Simulation summary

| Crystal | Space group | Theory | Remark | Result |
|---|---|---|---|---|
| UTaTe8 | P4/mcc | r²SCAN | - | unit cell volume 648.0 Å³; number of formula units Z 2 |
| MoVC₂ | No. 164 | LDA | - | unit cell volume (4 atoms) 38.15 Å³ |
| NaAgBr₂ | No. 166 | LDA | - | unit cell volume (hexagonal axes, 12 atoms) 274.9 Å³ |
| Sn₂Ge₄SiC | No. 42 | LDA | - | unit cell volume (32 atoms) 666.7 Å³ |
| Nd7MnBr12 | R-3 | r2SCAN+rVV10 | - | unit cell volume (hexagonal axes) 2018 Å³; number of atoms in the cell 60 |
| Ga2GeSiO7 | Cm | PET-OMAD-S (machine-learned potential) | - | unit cell volume (Z = 2) 242.7 Å³ |
| NbNi3 | Pmmn | PET-OMat-S (machine-learned potential) | - | unit cell volume (Z = 2) 98.88 Å³ |
| GeC₄ | No. 160 | GGA-PBE | - | unit cell volume (hexagonal axes, Z = 6) 246.8 Å³ |
| Cs2CaCl2IBr | Cmcm | GGA-PBEsol | - | unit cell volume 1064 Å³; number of formula units Z 4 |
| C₇H₈KNO₃ | No. 14 | r2SCAN+rVV10 | - | unit cell volume 788.0 Å³; number of atoms in the cell 80; volume per atom 9.850 Å³ |
| Ag₆ZnAl | No. 187 | r²SCAN | - | unit cell volume 132.2 Å³; number of formula units Z 1; volume per atom 16.53 Å³ |
| LiCrSnO₄ | No. 74 | r2SCAN+U | - | unit cell volume 314.4 Å³; number of atoms in the cell 28 |
| Nb3GeO6 | P6322 | r²SCAN | - | unit cell volume 263.6 Å³; number of atoms in the cell 20 |
| KAuGe | No. 198 | r²SCAN | - | unit cell volume (12 atoms) 327.5 Å³; volume per atom 27.29 Å³ |
| K₅NaSe₃ | No. 189 | GGA-PBE | - | unit cell volume (Z = 1) 339.4 Å³ |
| Ag₅AuTe₄ | No. 12 | r2SCAN+rVV10 | - | unit cell volume (Z = 2) 517.6 Å³ |
| KAg₂PS₄ | No. 121 | BLYP | - | unit cell volume (16 atoms) 406.9 Å³; volume per atom 25.43 Å³ |
| Al₂Si₂O₅(OH)₄ | No. 9 | r2SCAN+rVV10 | - | unit cell volume (Z = 4) 642.6 Å³ |
| La₂Si₄CN₆ | No. 62 | r²SCAN | - | unit cell volume 645.8 Å³; number of formula units Z 4; volume per atom 12.42 Å³ |
| Cs2Cd2Br3Cl3 | R-3m | SevenNet-0 (machine-learned potential) | - | unit cell volume (hexagonal axes) 987.1 Å³; number of formula units Z 3 |
| InAl₂N₃ | No. 8 | GGA-PBE | - | unit cell volume (Z = 4) 294.8 Å³; volume per atom 12.28 Å³ |
| MnAlGe | No. 107 | SevenNet-0 (machine-learned potential) | - | unit cell volume 80.57 Å³; number of atoms in the cell 6 |
| Al4NPAs2 | P-4m2 | MACE-MPA-0 (machine-learned potential) | doubtful: it relaxed to a cell whose proportions differ from the given one's by over 8% | unit cell volume 150.3 Å³; number of formula units Z 1 |
| Ti₅Ir | No. 123 | vdW-DF3-opt2 | - | unit cell volume 96.37 Å³; number of formula units Z 1 |
| orthorhombic WP₂ | - | GGA-PBE | - | unit cell volume (Z = 4) 179.2 Å³ |
| MgY₂Ag | No. 46 | GGA-PBEsol | - | unit cell volume (32 atoms) 790.3 Å³ |
| Zr₅Si₃B | No. 193 | r²SCAN | - | unit cell volume 315.7 Å³; number of atoms in the cell 18 |
| Fe3Ni2 | R-3m | r²SCAN | - | unit cell volume (hexagonal axes) 171.5 Å³; number of formula units Z 3 |
| K2ScBiTe4 | P2/m | LDA | - | unit cell volume 261.4 Å³; number of formula units Z 1; volume per atom 32.68 Å³ |
| ScNi6Si6 | P6/mmm | GGA-PBE | - | unit cell volume 160.0 Å³; number of atoms in the cell 13; volume per atom 12.31 Å³ |
| ZrNi2Sn2 | P4/nmm | r²SCAN | - | unit cell volume (10 atoms) 179.3 Å³ |
| ScVRh₂ | No. 225 | r²SCAN | - | unit cell volume (Z = 4) 244.6 Å³ |